r2SCAN meta-GGA run on Fe7GaN2 in Fm-3m finished: Re(ε) at 633 nm = 2.5, imaginary part of the dielectric function at 633 nm = 15